DFT results

crystal & space group & system & functional & theoretical band gap [eV] \\
\hline
InAl$_{5}$As$_{4}$Bi$_{2}$ & #156 & - & r2SCAN & 0.00 \\
C$_{4}$H$_{5}$IN$_{2}$O & #2 & at p = 8 GPa & PBE0-1/3 & 5.64 \\
Sr3Ni & Pnma & - & r2SCAN & 0.00 \\
Zn$_{3}$Mg$_{2}$S$_{4}$Se & #44 & - & DD-r2SCANH & 4.13 \\
Ag$_{2}$PbP$_{2}$O$_{7}$ (silver lead diphosphate) & #2 & - & HSE06 & 4.00 \\
Sn$_{2}$Hg$_{2}$MgSe$_{5}$ & #160 & - & PBEsol & 0.00 \\
MgNpTiO6 & P42nm & - & r2SCAN & 1.96 \\
GeOSe & #24 & - & HSE06 & 2.51 \\
CaLi & Pm-3m & - & BEEF-vdW & 0.00 \\
Si2S3O & C2 & - & DD-r2SCANH & 5.42 \\
In$_{3}$Nb$_{2}$Ti$_{4}$N$_{3}$ & #15 & - & r2SCAN & 0.00 \\
MgSi2B12 & Pnma & - & HSE06 & 2.64 \\